Calculated properties

According to r²SCAN, Si2CGe (P63mc) (-1.5% biaxial strain in the (0001) plane) has an atomic volume of 14.9 Å^3/atom.

According to rev-vdW-DF2, HgB2C8N8 (No. 164) has an atomic volume of 16.7 Å^3/atom.

According to PBEsol+D3, Ba2CaMgPb2 (P21/c) (2 + 2 superlattice) (remark: doubtful: it includes the strain energy of another functional's geometry) has an enthalpy of formation of -0.64 eV per atom.

At the r²SCAN level, Rh6Sn5B2 (P-62m) shows an electron-phonon interaction constant λ_el-ph of 0.20, a relative contribution of the three lowest phonon branches to λ of 13 %, a superconducting transition temperature of 0.00 K, an anisotropic T_c of 0.00 K, an electronic heat capacity coefficient renormalised by electron-phonon coupling of 9.3 mJ/(K² mol of formula units) and a N_↑(E_F) + N_↓(E_F) of 0.25 per eV per atom.

According to r²SCAN, Sr2CoO4 (I4/mmm) has a shear modulus G of 68 GPa and a Young's modulus of 174 GPa.

According to r2SCAN+rVV10, BaCa3Se4 (P4/mmm) (at 300 K) has a 3rd-order/2nd-order force ratio in percent for thermal displacements with classical statistics of 18, a percent 4-phonon contribution to τ⁻¹ of heat-carrying phonons of 14 and a coherence contribution to lattice thermal conductivity in percent of 4.

At the r2SCAN+rVV10 level, Ca2SnSe4 (No. 62) shows a calculated minimum direct band gap of 2.12 eV and a calculated SOC-corrected band gap of 1.98 eV.

At the r²SCAN level, Hf2Pd2Ga3 (C2/m) shows a closest Pd–Ga contact distance of 2.52 Å, a first-neighbor distance r(Ga–Ga) of 2.53 Å and a closest Hf–Ga contact distance of 2.77 Å.

At the r²SCAN level, Ca2Si5N8 (No. 9) shows a mean energy of the longitudinal polar phonons of 70 meV.

At the r²SCAN level, LN-type zinc metatitanate shows a calculated direct band gap of 3.336 eV. Experimentally, ZnTiO3 (R-3) has a band gap of 3.1 eV.

According to r²SCAN, MnNi6Zn (P4/mmm) has a saturation magnetisation μ_0M_s of 0.88 T and an electron spin polarisation at ε_F of -40 %.

At the r2SCAN+U and HSE06 level, Tl3TiF6 (No. 71) (remark: has imaginary modes) shows a high-frequency dielectric constant of 2.92, a RI of 1.71, a birefringence Δn of 0.066, an electronic zero-frequency reflectivity R(0) of 0.068, an electronic polarisability of 18.3 Å³ per formula unit and a highest infrared-active longitudinal optical mode frequency of 559 1/cm.

At the r2SCAN+U level, Cr7TiO12 (No. 1) shows a 45 component of the elastic stiffness tensor in Voigt notation of 2.1 GPa, a 46 component of the elastic stiffness tensor in Voigt notation of 1.0 GPa and a 56 component of the elastic stiffness tensor in Voigt notation of -9.8 GPa.

At the r2SCAN+rVV10 level, C14H13O5P (No. 2) shows an average electron effective mass of 3.80 m_0.

At the vdW-DF-cx level, TiPdAu (No. 65) (1/1 superlattice) shows a calculated VBM–CBM gap of 0.00 eV.

At the PET-MAD-S 1.6 (machine-learned potential) level, TaNbSi4 (Cm) shows a frequency of the lowest Γ-point optical mode (negative values denote imaginary frequencies) of 113.8 1/cm.

According to r²SCAN, TiFeGe (Pnma) has a (ρλ)_max (worst transport axis) of 48.0 ×10⁻¹⁶ Ω m² and a spin polarization of the current of -26 %.

At the r2SCAN+rVV10 shifted to the HSE06 gap level, C14H14ClNO5 (No. 4) shows a photon energy hν at the 1 per micron onset of direct absorption of 4.26 eV, a calculated absorption onset relative to the band gap of 1.20 eV, a photon energy hν at the 10 per micron onset of direct absorption of 4.47 eV, an α at 589 nm (direct transitions only) of 0.00 per μm and a photovoltaic efficiency limit of a 0.5 μm film from direct optical transitions of 0.5 %.

According to r²SCAN, Ti2Ni2GaSb (No. 122) has a principal EFG component V_zz at the Ti site of 1.22 ×10²¹ V/m², an EFG asymmetry parameter η at the Ti site of 0.89, an unsigned quadrupole coupling constant (QCC) of Ti of 7.28 MHz, a maximum titanium nuclear quadrupole resonance (NQR) frequency of 1.43 MHz, a principal EFG component V_zz at the Ni site of 2.87 ×10²¹ V/m² and an EFG asymmetry parameter η at the Ni site of 0.94.

According to r2SCAN with HSE06 band edges, P at the Si position (PSi) in K6Si2O7 (No. 14) (in the growth limit that most favours this defect) (remark: further charges may be stable) has a defect formation energy with E_F halfway between the VBM and CBM of 0.05 eV.

According to HSE06+D3(BJ), Mg substituting for S (site 1 of 2) in S (P32) (1 in 27) has a ΔE_sub of -1.13 eV.

At the r2SCAN with HSE06 band edges level, Cl at the O position (ClO) in Ga4TiO8 (No. 12) (Wyckoff 4i, at 0.44 0 0.08 in direct coordinates) (remark: further charges may be stable) shows a no. of unpaired electrons for defect charge +1 of 0.00 and a no. of unpaired electrons for defect charge 0 of 1.

At the r2SCAN+rVV10 level, Cr(110) on SnO2(110) (rutile structure) (remark: this method failed its lab check) shows an ideal work of separation of 2.74 J m⁻², an adhesion energy W_ad (capped at twice the metal's surface energy) of 2.74 J m⁻² and a contact angle θ of 97 °.

At the r²SCAN level, Zn at the Cu position (ZnCu) in Pd6CuAs (No. 12) (on 1 of 4 sublattice sites) shows a ΔE_sub of -0.74 eV.